First-principles data

RbScPo2 (R-3m) was studied in HSE06 hybrid DFT, where its unit-cell volume (hexagonal axes) equals 441.7 Å³, its number of atoms in the cell equals 12 and its volume per atom equals 36.81 Å³.
Within DFT-LDA, In4Al2B2Sb3As5 (Pm, monoclinic) is found to have a unit-cell volume (16 atoms) of 383.9 Å³ and a volume per atom of 24.00 Å³.
Within PBEsol+D3, K5H4Br (Immm) is found to have a unit-cell volume of 502.7 Å³ and a number of atoms in the cell of 20.
Mg2Pt2Zn3 (C2/m) was studied in r2SCAN meta-GGA, where its unit-cell volume (Z = 2) equals 230.6 Å³.
hexagonal Ti5Si3 was studied in r2SCAN0, where its unit-cell volume equals 241.6 Å³ and its number of formula units Z equals 2.
SnZnO2 (P4mm, tetragonal) was studied in PBE+D3, where its unit-cell volume equals 185.6 Å³, its number of atoms in the cell equals 12 and its volume per atom equals 15.47 Å³.
Lu2Ir3B6 (Cmmm) was studied in r2SCAN meta-GGA, where its unit-cell volume (22 atoms) equals 254.5 Å³.
Within revTPSS, SrGeO3 (Pm-3m) is found to have a unit-cell volume (Z = 1) of 55.80 Å³ and a volume per atom of 11.16 Å³.
Within r2SCAN+rVV10, Ba5P2O2 (Ima2, orthorhombic) is found to have a unit-cell volume of 1106 Å³ and a number of atoms in the cell of 36.
Within r2SCAN+U, YCuWO6 (Pna2_1, orthorhombic) is found to have a unit-cell volume of 410.0 Å³ and a number of formula units Z of 4.
Within r2SCAN+rVV10, Cu2GeS2Se (Imm2, orthorhombic) is found to have a unit-cell volume (12 atoms) of 229.0 Å³.
Within DFT (PBE), Cu3Fe (Fm-3m, cubic) is found to have a unit-cell volume (16 atoms) of 194.9 Å³ and a volume per atom of 12.18 Å³.
Ba4Cu2Sb3P (Cm, monoclinic) was studied in PET-MAD-S 1.6 (machine-learned potential), where its unit-cell volume equals 658.6 Å³ and its number of formula units Z equals 2.
Within r2SCAN meta-GGA, MgLu2O4 (I4/mmm, tetragonal) is found to have a unit-cell volume (Z = 2) of 160.8 Å³.
CuFe2PtO4 (R-3m, rhombohedral) was studied in r2SCAN+U, where its unit-cell volume (hexagonal axes) equals 276.2 Å³ and its number of formula units Z equals 3.
Sc6AlGaSi4 (C2/m, monoclinic) was studied in r2SCAN meta-GGA, where its unit-cell volume equals 448.4 Å³, its number of formula units Z equals 2 and its volume per atom equals 18.68 Å³.
Within r2SCAN meta-GGA, K2Mn2ReO6 (C2/m) is found to have a unit-cell volume of 304.5 Å³, a number of formula units Z of 2 and a volume per atom of 13.84 Å³.
Within SevenNet-0 (machine-learned potential), Cd2SiO4 (Imma) is found to have a unit-cell volume (28 atoms) of 346.2 Å³.
Within MS-PBEl, Mg4Au3Sn (R-3m, rhombohedral) is found to have a unit-cell volume (hexagonal axes) of 450.5 Å³ and a number of atoms in the cell of 24.
Within r2SCAN+SOC, W3Mo (Fm-3m, cubic) is found to have a unit-cell volume of 253.5 Å³, a number of formula units Z of 4 and a volume per atom of 15.85 Å³.
Within r2SCAN meta-GGA, hexagonal antiperovskite NaBa3N is found to have a unit-cell volume of 436.1 Å³ and a number of formula units Z of 2.
Ca4MgO5 (C2/m, monoclinic) was studied in r2SCAN meta-GGA, where its unit-cell volume equals 258.4 Å³ and its number of atoms in the cell equals 20.
NaPd3Ge2 (Imma) was studied in r2SCAN meta-GGA, where its unit-cell volume (24 atoms) equals 423.6 Å³ and its volume per atom equals 17.65 Å³.
Ta2NbTe4 (Pm, monoclinic) was studied in PET-MAD-S 1.6 (machine-learned potential), where its unit-cell volume equals 365.5 Å³ and its number of formula units Z equals 2.
WSiGe (P3_212, trigonal) was studied in BEEF-vdW, where its unit-cell volume equals 130.4 Å³ and its number of atoms in the cell equals 9.
SrMgCu2Cd2 (P-3m1, trigonal) was studied in HSE12s, where its unit-cell volume (6 atoms) equals 138.2 Å³.
B5P2AsSb2 (R3m) was studied in r2SCAN meta-GGA, where its unit-cell volume (hexagonal axes, Z = 6) equals 877.8 Å³.
In2AgSn2 (P3m1, trigonal) was studied in BLYP, where its unit-cell volume equals 153.8 Å³ and its number of atoms in the cell equals 5.
In3S4 (Fd-3m, cubic) was studied in r2SCAN meta-GGA, where its unit-cell volume equals 1350 Å³ and its number of formula units Z equals 8.
AlO (P4_12_12, tetragonal) was studied in r2SCAN meta-GGA, where its unit-cell volume equals 242.3 Å³ and its number of atoms in the cell equals 16.
Within optB88-vdW, h-BN (P6_3/mmc, hexagonal) is found to have a unit-cell volume (Z = 2) of 36.15 Å³ and a volume per atom of 9.038 Å³.
KVMoCl6 (P3) was studied in r2SCAN+U+rVV10, where its unit-cell volume equals 250.7 Å³ and its number of atoms in the cell equals 9.